Simulation summary

Pb2Ge3O8 [C2/m, no. 12] by r²SCAN → density ρ 7.111 g/cm^3, avg. NN distance rNN 1.945 Å, cell parameter a 12.94 Å, unit-cell edge length b 5.833 Å, c-axis lattice parameter 4.986 Å, β (conventional cell) 109.3 °
Li6Nb2O7 [P-1] by r²SCAN → density ρ 3.83 g/cm^3, decomposition energy (negative if stable) 66 meV atom⁻¹, cohesive energy (E_coh) 5.25 eV atom⁻¹
Bi2Ba [I4/mmm, no. 139] by r2SCAN+rVV10 → density ρ 7.48 g/cm^3, decomposition energy (negative if stable) 126 meV atom⁻¹, cohesive energy (E_coh) 3.11 eV atom⁻¹, electronic density of states at the Fermi level N(EF) 0.39 per eV per atom
Pd4HgTe3 [Imm2, no. 44] by r²SCAN → density ρ 9.87 g/cm^3, decomposition energy (negative if stable) 26 meV atom⁻¹, cohesive energy (E_coh) 3.29 eV atom⁻¹, electronic density of states at the Fermi level N(EF) 0.54 per eV per atom
orthorhombic MgGeN2 by r²SCAN → density ρ 4.41 g/cm^3, decomposition energy (negative if stable) -257 meV atom⁻¹, cohesive energy (E_coh) 4.51 eV atom⁻¹; vs measured: density = 4.41 g/cm³ (X-ray density, X-ray powder diffraction)
Ac2C3 [I-43d, no. 220] by r²SCAN → density ρ 8.39 g/cm^3, decomposition energy (negative if stable) 93 meV atom⁻¹, cohesive energy (E_coh) 6.12 eV atom⁻¹, electronic density of states at the Fermi level N(EF) 0.43 per eV per atom
Ti3Al2O5 [C2/m, no. 12] by r2SCAN+U → density ρ 4.35 g/cm^3, decomposition energy (negative if stable) 257 meV atom⁻¹
Nb2HgO6 [Pbcn, no. 60] by r²SCAN → density ρ 6.95 g/cm^3, decomposition energy (negative if stable) 5 meV atom⁻¹, cohesive energy (E_coh) 5.72 eV atom⁻¹
AlPtMn2 [I4/mmm, no. 139] by r²SCAN → density ρ 9.36 g/cm^3, decomposition energy (negative if stable) 113 meV atom⁻¹, cohesive energy (E_coh) 4.45 eV atom⁻¹, electronic density of states at the Fermi level N(EF) 0.39 per eV per atom
TaZrCN [R3m] by r²SCAN → density ρ 10.62 g/cm^3, avg. NN distance rNN 2.233 Å, cell parameter a 3.197 Å, c-axis lattice parameter 15.80 Å, avg. NN distance at the Zr site (6 neighbors) 2.310 Å
glassy Sb53Se21Te26 by r2SCAN+rVV10 (remark: a learned potential made the glass) → density ρ 5.74 g/cm^3
TaFeSr2O6 [P2_1/c, no. 14] by r²SCAN → density ρ 6.74 g/cm^3, decomposition energy (negative if stable) -31 meV atom⁻¹, cohesive energy (E_coh) 6.25 eV atom⁻¹
Sc2BaSi3O10 [P2_1/m, no. 11] by r²SCAN → density ρ 3.93 g/cm^3, decomposition energy (negative if stable) -6 meV atom⁻¹, cohesive energy (E_coh) 6.67 eV atom⁻¹
glassy Si0.59Y0.29Sc0.12O1.795 by a learned potential → density ρ 3.315 g/cm^3, number density 73.000 atoms/nm³, mean cation coordination number 4.932
a-B14Co62P24 by r²SCAN (remark: a learned potential made the glass) → density ρ 7.37 g/cm^3
Y3BiO6 [Pm] by r2SCAN+rVV10 → density ρ 6.66 g/cm^3, decomposition energy (negative if stable) 70 meV atom⁻¹, cohesive energy (E_coh) 6.48 eV atom⁻¹
RuMn2Te6 [P-31m, no. 162] by r2SCAN+rVV10 → density ρ 7.06 g/cm^3
Zr4AuInC2 [P-6m2] by r²SCAN → density ρ 8.21 g/cm^3
Zr2N [P-31m, no. 162] by r²SCAN → density ρ 6.79 g/cm^3, cohesive energy (E_coh) 6.72 eV atom⁻¹, electronic density of states at the Fermi level N(EF) 0.745 per eV per atom
YVO4 [I41/amd] by r2SCAN+rVV10 → density ρ 4.28 g/cm^3, decomposition energy (negative if stable) -192 meV atom⁻¹, cohesive energy (E_coh) 6.78 eV atom⁻¹; vs measured: density = 4.22 g/cm³ (298 K)
Nb5Ga2Sn [Fmmm] by r²SCAN → density ρ 8.53 g/cm^3, decomposition energy (negative if stable) 8 meV atom⁻¹, cohesive energy (E_coh) 5.50 eV atom⁻¹, electronic density of states at the Fermi level N(EF) 0.67 per eV per atom
IrSr2O4 [I4_1/acd, no. 142] by r²SCAN → density ρ 7.38 g/cm^3, decomposition energy (negative if stable) 7 meV atom⁻¹, cohesive energy (E_coh) 5.35 eV atom⁻¹, electronic density of states at the Fermi level N(EF) 0.33 per eV per atom
beta-AlNi by r²SCAN → density ρ 6.06 g/cm^3, decomposition energy (negative if stable) -57 meV atom⁻¹, cohesive energy (E_coh) 4.80 eV atom⁻¹, electronic density of states at the Fermi level N(EF) 0.39 per eV per atom; vs measured: density = 5.86 g/cm³
CaGe2 [P-3m1] by r²SCAN → density ρ 4.46 g/cm^3, decomposition energy (negative if stable) 25 meV atom⁻¹, cohesive energy (E_coh) 3.82 eV atom⁻¹, electronic density of states at the Fermi level N(EF) 0.11 per eV per atom
PtSi2As4 [P-3, no. 147] by r2SCAN+rVV10 → density ρ 6.17 g/cm^3, decomposition energy (negative if stable) 21 meV atom⁻¹, cohesive energy (E_coh) 4.30 eV atom⁻¹
PbBiO5As [C2/m, no. 12] by r²SCAN → density ρ 7.86 g/cm^3, decomposition energy (negative if stable) 14 meV atom⁻¹, cohesive energy (E_coh) 4.16 eV atom⁻¹
LaSbTe [P4/nmm] by r2SCAN+rVV10 → density ρ 6.92 g/cm^3
GeTe [P213] by r²SCAN → density ρ 5.84 g/cm^3, decomposition energy (negative if stable) 56 meV atom⁻¹, cohesive energy (E_coh) 3.08 eV atom⁻¹; vs measured: GeTe (R3m): density = 6.14 g/cm³, cohesive energy = 589 kJ/mol (heats of formation)
GaZnAgTe3 [Cm, no. 8] by r²SCAN → density ρ 5.77 g/cm^3, decomposition energy (negative if stable) 17 meV atom⁻¹, cohesive energy (E_coh) 2.73 eV atom⁻¹
amorphous La53Zr40Ta7 oxide by r2SCAN+rVV10 (remark: a learned potential made the glass) → density ρ 6.090 g/cm^3, modulus of elasticity 101 GPa, mean cation coordination number 6.55, average bond length d_avg 2.318 Å, ΔEf -3.69 eV atom⁻¹
MnAsS3 [C2/m, no. 12] by r2SCAN+rVV10 → density ρ 3.50 g/cm^3, decomposition energy (negative if stable) 90 meV atom⁻¹, cohesive energy (E_coh) 3.61 eV atom⁻¹
AlMg [Pm-3m, no. 221] by r²SCAN → density ρ 2.251 g/cm^3, avg. NN distance rNN 2.907 Å, cell parameter a 3.357 Å, avg. NN distance at the Mg site (8 neighbors) 2.907 Å